Computed values

crystal; space group; theory; result
AlNiTa; Amm2, No. 38; r²SCAN; "unit-cell volume (24 atoms) 333.8 Å³; volume per atom 13.91 Å³"
Bi2Sb2Te3; R-3m; r²SCAN; unit-cell volume (hexagonal axes, Z = 3) 722.7 Å³
GeO₄Zn₂; R-3, No. 148; r²SCAN0; "unit-cell volume (hexagonal axes) 1649 Å³; number of atoms in the cell 126"
SeSn₂Te; R-3m, No. 166; GGA-PBE; unit-cell volume (hexagonal axes, 12 atoms) 360.7 Å³
Al₂LaLuO₆; Imm2, No. 44; GGA-PBEsol; "unit-cell volume 208.2 Å³; number of formula units Z 2"
Si₂TiZr; Pmn2₁, No. 31; PET-OMat-S (machine-learned potential); "unit-cell volume 131.0 Å³; number of formula units Z 2; volume per atom 16.38 Å³"
CsNb₂O₈V; P-3, No. 147; PBE+U; unit-cell volume (12 atoms) 240.7 Å³
F₆Li₂Pb; P-31m, No. 162; HSE06; unit-cell volume (9 atoms) 103.0 Å³
3R-MoTe₂; -; optB88-vdW; "unit-cell volume (hexagonal axes, Z = 3) 237.1 Å³; volume per atom 26.34 Å³"
PbS₃TeZn₃; Pm, No. 6; MACE-MPA-0 (machine-learned potential); "unit-cell volume 202.1 Å³; number of formula units Z 1; volume per atom 25.26 Å³"
KTeO2F; P21/m; r²SCAN; unit-cell volume (Z = 2) 202.4 Å³
Ag₂I₄LiNa; I-42m, No. 121; r²SCAN; "unit-cell volume (16 atoms) 587.5 Å³; volume per atom 36.72 Å³"
CoMgO₂; P2₁/m, No. 11; PBE+U; unit-cell volume (16 atoms) 155.5 Å³
Cl₆Cs₂GeZn; Fm-3m, No. 225; PBEsol+D3(BJ); "unit-cell volume 1016 Å³; number of atoms in the cell 40"
C₂N₂O; Pbcn, No. 60; r²SCAN; "unit-cell volume 132.0 Å³; number of formula units Z 4"
Cl₃Cr₂F₂I₃Tl₄; C2, No. 5; GGA-PBEsol; "unit-cell volume 755.8 Å³; number of formula units Z 2; volume per atom 26.99 Å³"